Crystal  Space group  Method  Result
Ga3RhO6  Cm  r2SCAN  calculated density 6.30 g/cm3; energy of cohesion 4.88 eV/atom
CaCu2O2  I41/amd  r2SCAN  minimum copper–oxygen bond distance d_min 1.84 Å; minimum calcium–oxygen bond distance d_min 2.27 Å
Zr2MnIn  Pmma  r2SCAN  4d orbital population per Zr atom (occupied states) 3.2; barycentre of the filled part of the Zr 4d band referenced to the Fermi energy -1.73 eV; 3d orbital population per Mn atom (occupied states) 5.5; barycentre of the filled part of the Mn 3d band referenced to the Fermi energy -2.69 eV; 5s orbital population per In atom (occupied states) 1.1; barycentre of the filled part of the In 5s band referenced to the Fermi energy -6.12 eV
BaCu3O4  Cmmm  r2SCAN  one-dimensional rms displacement of Ba atoms at 298 K 0.093 Å; one-dimensional rms displacement of Cu atoms at 298 K 0.088 Å; one-dimensional rms displacement of O atoms at 298 K 0.107 Å
La6IrIn2  P-62m  r2SCAN  saturation magnetisation μ_0M_s 0.033 T; spin polarization at EF 23 %
TmTa5B12  Pmmm  r2SCAN  calculated density 11.79 g/cm3; electronic density of states at the Fermi level N(EF) 0.259 per eV per atom
InSb2Se  C2/m  r²SCAN+rVV10  shear modulus G 11.9 GPa; E 28.8 GPa; Poisson's ratio 0.21; calculated density 5.81 g/cm3; modulus of hydrostatic compression 10.0 GPa; universal anisotropy index (5G_V/GR + KV/KR − 6) 5.6
RbCdRhF6  Imma  r2SCAN  electron DOS mass mde 4.6 m0; effective conduction band density of states (300 K) 2.5e+20 per cm³; ΔE to next CB 1.01 eV; hole effective mass mp* 5.1 m0; hole DOS mass mdh 11 m0; hole effective density of states (Nv) at 300 K 9.4e+20 per cm³